* ZnO in F-43m: PBEsol cell volume V (Z = 4) 94.73 Å³
* MoZn2 in P6_3/mmc: r²SCAN unit cell volume 164.3 Å³, number of atoms in the cell 12, volume per atom 13.69 Å³
* CsTaP2O8 in C2/m: PBEsol cell volume 406.5 Å³, number of atoms in the cell 24
* simple hexagonal Sn: PET-OMat-S (machine-learned potential) cell volume 27.99 Å³, number of atoms in the cell 1
* CsTlVO3 in Cmcm: PBE+U cell volume (24 atoms) 501.6 Å³
* YScZr in P3m1: HSE06 unit-cell volume 80.86 Å³, number of atoms in the cell 3
* Zr2Pd in Fmmm: TM cell volume V 237.2 Å³, number of formula units Z 4
* Sn5C3 in P-43m: LDA cell volume V (Z = 1) 152.6 Å³
* V3S4 in C2/m: PBEsol (remark: not the ground state) cell volume 205.2 Å³, number of atoms in the cell 14
* SrAgTaS4 in P2_1/m: SevenNet-0 (machine-learned potential) (remark: doubtful: it relaxed to a cell whose proportions differ from the given one's by over 8%) volume of the unit cell 391.3 Å³, number of atoms in the cell 14
* ordered ZnGe0.5Si0.5SbAs in C2: PBEsol unit-cell volume (16 atoms) 393.9 Å³
* GaAlNP in R3m: TM volume of the conventional unit cell (hexagonal axes) 185.0 Å³, number of formula units Z 3
* La2Au3CuAl4 in P-4m2: SevenNet-0 (machine-learned potential) conventional cell volume (Z = 1) 205.0 Å³, volume per atom 20.50 Å³
* Zr2Nb3CN4 in Immm: MACE-MPA-0 (machine-learned potential) cell volume (20 atoms) 232.6 Å³, volume per atom 11.63 Å³
* MnMg in Pm-3m: PBEsol (remark: not the ground state; doubtful) volume of the unit cell (2 atoms) 32.11 Å³, volume per atom 16.05 Å³
* ZrTi7N8 in P2/m: GFN1-xTB (tight binding) cell volume V 147.4 Å³, number of formula units Z 1
* PdSe in P4_2/m: PBEsol cell volume 311.8 Å³, number of formula units Z 8
* Zr3Ag3Zn2 in Pmm2: PET-OMat-S (machine-learned potential) unit cell volume (Z = 1) 152.4 Å³
* Ga2AlAs3 in C2: PET-OMAD-S+D3(BJ) (machine-learned potential) unit cell volume 530.5 Å³, number of atoms in the cell 24, volume per atom 22.11 Å³
* ordered Ga0.75Al0.25N in P-43m: GFN1-xTB (tight binding) unit-cell volume 102.0 Å³, number of atoms in the cell 8
* Hf2ZnN in P6_3/mmc: r²SCAN unit cell volume 124.2 Å³, number of atoms in the cell 8
* ordered Cd0.25Zn0.75O in Cm: PBEsol conventional cell volume 204.6 Å³, number of atoms in the cell 16, volume per atom 12.79 Å³
* PbSnH4 in P4/nmm: r²SCAN+rVV10 volume of the conventional unit cell 158.2 Å³, number of formula units Z 2
* rocksalt HfN: r²SCAN volume of the conventional unit cell 92.67 Å³, number of atoms in the cell 8
* ordered Hg0.75Zn0.25Se in R3m: r²SCAN+D4 cell volume V (hexagonal axes) 658.7 Å³, number of atoms in the cell 24
* La3MgNi3 in Cmcm: r²SCAN unit cell volume (Z = 4) 622.7 Å³, volume per atom 22.24 Å³
* VNb5Sn2 in P-4m2: r²SCAN cell volume V 144.8 Å³, number of formula units Z 1
* Pt5Ag in Cmmm: PBEsol cell volume V (Z = 2) 182.6 Å³
* SrFeTeO6 in C2: r²SCAN+rVV10 volume of the unit cell (Z = 2) 242.8 Å³
* TiAl2 in Cmmm: PET-OMat-S (machine-learned potential) volume of the conventional unit cell 191.2 Å³, number of atoms in the cell 12, volume per atom 15.93 Å³
* SnHgSe2 in P-4m2: PET-OMAD-S (machine-learned potential) volume of the unit cell 131.6 Å³, number of formula units Z 1
* ordered HgTe0.25Se0.5S0.25 in P-42m: PW91 unit cell volume (8 atoms) 254.4 Å³, volume per atom 31.80 Å³